Simulation summary

[HSE06] βII-Li3VO4, V 2p3/2 level: binding energy from the valence band top = 513.91 eV
[r2SCAN with HSE06 band edges] orthorhombic CaZrO3 (Pnma), Ca vacancy, in the growth that favours it most (remark: further charges may be stable): formation energy with Fermi level in mid gap = 0.59 eV
[r2SCAN+rVV10] Ge3TeSe2 (Pnma): bulk modulus = 27 GPa
[r2SCAN+rVV10] MnGa2Te3S (P1): elastic constant (C11) = 51.6 GPa, elastic constant (C12) = 24.7 GPa, elastic constant (C13) = 30.3 GPa, elastic constant (C22) = 51.5 GPa, elastic constant (C23) = 29.9 GPa, elastic constant (C33) = 52.7 GPa
[EAM (force field)] Ta3Ni4 (I4/mmm) (remark: doubtful: it relaxed to a cell whose proportions differ from the given one's by over 8%; without LO-TO splitting): top optical phonon = 245 cm-1
[r2SCAN with HSE06 band edges] WSb2O6 (P-1), N at the O position, Wyckoff 2i, x = 0.02, y = 0.74, z = 0.94, growth conditions giving the defect its lowest formation energy: formation energy with Fermi level in mid gap = 2.51 eV
[r2SCAN] Hf2Zn2Al (P4/mbm): mean Bader charge (Hf) = 1.32 e, mean Bader charge (Zn) = -1.62 e, mean Bader charge (Al) = 0.59 e
[r2SCAN+U shifted to the HSE06 gap] orthorhombic LaTiO3 (Pnma): refractive index at long wavelengths = 2.32, electronic permittivity = 5.39, refractive index at 589 nm = 2.70, birefringence at long wavelengths = 0.099, birefringence at 589 nm = 0.427, onset of direct absorption at 1 per μm = 2.06 eV